First-principles data

Crystal, Symmetry, Method, Remark, Result
triiron nitride, P6322, HSE06, doubtful, unit cell volume (Z = 2) 90.29 Å³; volume per atom 11.29 Å³
Ta4VWMn2, P4/mmm, GAM, -, unit cell volume 123.1 Å³; number of formula units Z 1; volume per atom 15.38 Å³